{"formula": "SbSc₂Te", "sg": "#166", "xc": "r2SCAN+rVV10", "E_f [eV atom⁻¹]": -1.25}
{"formula": "HfPt₄Sb₄Zr₂", "sg": "#42", "case": "Co-on-Pt substitution, site fraction 1/12", "xc": "DFT (PBEsol)", "remark": "doubtful", "net spin magnetisation per cell [μ_B]": 0.228, "largest local magnetic moment (spin contribution) [μ_B]": 0.092}
{"formula": "InPbRh₃S₂", "sg": "#166", "case": "conduction-band electrons", "xc": "HSE06 + spin-orbit coupling", "maximum PF/τ at room temperature [×10¹⁰ W/(m K² s)]": 2.6, "maximum PF/τ at 600 K [×10¹⁰ W/(m K² s)]": 8.1, "maximum PF/τ at 900 K [×10¹⁰ W/(m K² s)]": 11}
{"formula": "CdI₆Sr₂", "sg": "#162", "case": "at p = 1.5 GPa", "xc": "HSE06+D3", "remark": "without LO-TO splitting", "highest-frequency Γ mode without LO–TO splitting [1/cm]": 148}
{"formula": "CsNbO₈V₂", "sg": "#11", "xc": "r2SCAN shifted to the HSE06 gap", "lowest photon energy with direct absorption coefficient α_dir ≥ 1 μm⁻¹ [eV]": 4.08, "calculated onset–gap separation (E_onset − E_gap) [eV]": 0.07, "lowest photon energy with direct absorption coefficient α_dir ≥ 10 μm⁻¹ [eV]": 4.36, "absorption coefficient at 589 nm from direct transitions [per μm]": 0.00, "ideal PCE at 0.5 μm absorber thickness (direct transitions only) [%]": 0.0}
{"formula": "CoPtZr₄", "sg": "#124", "xc": "DFT (r2SCAN)", "elastic constant C11 [GPa]": 169, "elastic constant C12 [GPa]": 132, "elastic constant C13 [GPa]": 64.5, "elastic constant C33 [GPa]": 181, "elastic constant C44 [GPa]": 33.5, "elastic constant C66 [GPa]": 25.3}
{"formula": "AlLi₂Pd₂", "sg": "#166", "xc": "r2SCAN+rVV10", "E_f [eV atom⁻¹]": -0.58}
{"formula": "Co₆Fe", "sg": "#148", "xc": "DFT (r2SCAN)", "nearest-neighbour Co–Co distance [Å]": 2.42, "shortest Fe–Co bond length [Å]": 2.43}
{"formula": "Fe₃Mn₂NiPt₂", "sg": "#25", "xc": "hybrid DFT (HSE06)", "remark": "not the ground state; doubtful: it relaxed to a cell whose proportions differ from the given one's by over 8%", "density of states within about 0.2 eV of the Fermi energy [states/eV per atom]": 0.227, "spin polarization P close to the Fermi level [%]": -7.66, "largest local magnetic moment (spin contribution) [μ_B]": 4.225}
{"formula": "RuSbU", "sg": "#189", "xc": "DFT (r2SCAN)", "resistivity–mean free path product along the worst axis [×10⁻¹⁶ Ω m²]": 43.5, "current spin polarization [%]": -41}
{"formula": "BiCs₃S₉U₂", "sg": "#164", "xc": "r2SCAN+rVV10", "mean atomic volume [A^3/atom]": 28.7}
{"formula": "MnRhTi₂", "sg": "#225", "xc": "DFT (r2SCAN)", "g(EF) [per eV per atom]": 0.24}
{"formula": "rubidium lanthanum tungstate", "sg": "#12", "xc": "DFT (r2SCAN)", "Pugh's ductility index (B/G)": 2.51, "compressional wave velocity [km/s]": 4.59, "transverse speed of sound [km/s]": 2.34, "average acoustic velocity [km/s]": 2.62, "ΘD [K]": 319, "κ_min [W/(m·K)]": 0.86}
{"formula": "B₂Ru₅Ta₃", "sg": "#127", "xc": "HSE06 + spin-orbit coupling", "Seebeck coefficient S of the undoped material at room temperature [μV/K]": -6, "Seebeck coefficient S of the undoped material at 600 K [μV/K]": -9, "Seebeck coefficient S of the undoped material at 900 K [μV/K]": -10}
{"formula": "Au₃BMg", "sg": "#221", "xc": "hybrid DFT (HSE06)", "density of states within about 0.2 eV of the Fermi energy [states/eV per atom]": 0.226}
{"formula": "Mn3Ir", "sg": "Pm-3m", "xc": "optB88-vdW", "remark": "doubtful", "magnetization M [μB per atom]": 0.17}
{"formula": "Hf₃O₈Ti", "sg": "#215", "xc": "DFT (PBEsol)", "E_f [eV atom⁻¹]": -3.52}
{"formula": "Ga₂NiY₃", "sg": "#62", "xc": "DFT (r2SCAN)", "PDOS(EF) of yttrium 4d orbitals per eV per atom of Y": 0.83, "PDOS(EF) of nickel 3d orbitals per eV per atom of Ni": 0.53, "PDOS(EF) of gallium 4s orbitals per eV per atom of Ga": 0.013, "PDOS(EF) of gallium 4p orbitals per eV per atom of Ga": 0.69}
{"formula": "Aurivillius-phase SrBi2Ta2O9", "sg": "Cmc21", "xc": "r2SCAN + spin-orbit coupling", "r2SCAN+SOC band gap [eV]": 2.93, "experimental value": "band gap = 3.94 eV (photoconductivity)"}
{"formula": "zincblende gallium arsenide", "sg": "#216", "case": "O-on-As substitution", "xc": "hybrid DFT (HSE06)", "remark": "shallow levels aren't counted", "maximum stable charge [e]": 1}
{"formula": "LiO₅TeV", "sg": "#19", "case": "O vacancy, Wyckoff position 4a (0.18, 0.68, 0.08)", "xc": "r2SCAN with HSE06 band edges", "remark": "further charges may be stable", "E(2+/+) - E_VBM [eV]": 2.27, "E_CBM - E(2+/+) [eV]": 1.75, "E(+/0) - E_VBM [eV]": 3.48, "E_CBM - E(+/0) [eV]": 0.54}
{"formula": "BaPd₂Sn₂", "sg": "#12", "xc": "DFT (r2SCAN)", "interband ε2 at 0.5 eV": 35, "interband ε2 at 0.75 eV": 23, "interband ε2 at 1 eV": 21, "interband ε2 at 1.25 eV": 22, "interband ε2 at 1.5 eV": 17, "interband ε2 at 2 eV": 13}
{"formula": "RbF·H₂O", "sg": "#62", "xc": "DFT (r2SCAN)", "√⟨u²⟩ per Cartesian component for Rb at 0 K [Å]": 0.056, "√⟨u²⟩ per Cartesian component for O at 0 K [Å]": 0.092, "√⟨u²⟩ per Cartesian component for H at 0 K [Å]": 0.133, "√⟨u²⟩ per Cartesian component for F at 0 K [Å]": 0.079}
{"formula": "NbNiPtRu", "sg": "#47", "xc": "DFT (r2SCAN)", "Pt 5d electron count per atom (filled states)": 8.8, "platinum 5d band centre (filled states only, Fermi level at zero) [eV]": -4.30}